Simulation summary

tetragonal BaSrS₂ (space group P4/nmm, No. 129) was studied in r²SCAN+rVV10, where its Ba c-axis RMS displacement at 298 K equals 0.099 Å, its square root of the mean-square displacement (MSD) of Ba along an axis normal to c at 298 K equals 0.092 Å, its Sr c-axis RMS displacement at 298 K equals 0.092 Å, its square root of the mean-square displacement (MSD) of Sr along an axis normal to c at 298 K equals 0.105 Å, its S c-axis RMS displacement at 298 K equals 0.100 Å and its square root of the mean-square displacement (MSD) of S along an axis normal to c at 298 K equals 0.102 Å.
La4BiSbS2 (space group P2/m) was studied in r²SCAN+rVV10, where its C11 equals 112 GPa, its C12 equals 38.0 GPa, its C13 equals 51.4 GPa, its C22 equals 115 GPa, its C23 equals 52.0 GPa and its C33 equals 101 GPa.
orthorhombic K₂CaZnP₂ (space group Ibam, No. 72) was studied in r²SCAN+rVV10, where its distance to the convex hull equals 52 meV/atom, its energy of cohesion equals 2.87 eV per atom and its calculated density equals 2.60 g cm⁻³.
monoclinic Ba₂PtGaN (space group P2₁/m, No. 11) was studied in r²SCAN+rVV10, where its theoretical band gap in the presence of spin-orbit coupling equals 0.00 eV.
Within AM05, cubic VCoSi (space group F-43m, No. 216) is found to have a lowest optical phonon frequency at Γ (imaginary shown as negative) of 309.9 cm^-1.
Within r²SCAN with HSE06 band edges, V(B) in stillwellite-type BaBPO₅ (under the most favorable growth conditions for the defect) is found to have a formation energy for EF in the middle of the band gap of 0.89 eV.
Within HSE, hexagonal NbMoB₄ (space group P6/mmm, No. 191) (1:1 superlattice) is found to have a D(E) averaged from about 0.4 eV below to about 0.4 eV above EF of 0.319 states/eV per atom.
Within r²SCAN, orthorhombic Zn₃O₂ (space group Pmc2₁, No. 26) is found to have a ΔHf of -1.3 eV per atom.
Ba3PdAs2 (space group Pnma) was studied in r²SCAN+rVV10, where its ΔHf equals -1.2 eV per atom.
Experiment gives CdMoTeO6 (P-421m) a band gap of 3.59 eV (tetragonal). Within G0W0@PBE, tetragonal CdMoTeO₆ (space group P-42₁m, No. 113) (using the r2SCAN-rVV10 relaxed structure) is found to have a theoretical Eg (direct) of 4.92 eV.
Within r²SCAN with HSE06 band edges, N(Se) in wurtz-kesterite Li₂ZnSnSe₄ (Wyck. 2a, frac. coords. 0.12 0.18 0.5, most defect-favoring growth limit) (remark: further charges may be stable) is found to have a formation energy for EF in the middle of the band gap of 2.96 eV.
orthorhombic Y₃Mg₂Au₃Cd (space group Amm2, No. 38) was studied in r²SCAN, where its width of the energy range where the principal components of Re ε differ in sign equals 0.00 eV and its mean imaginary part of the interband dielectric function from 800 to 2500 nm equals 35.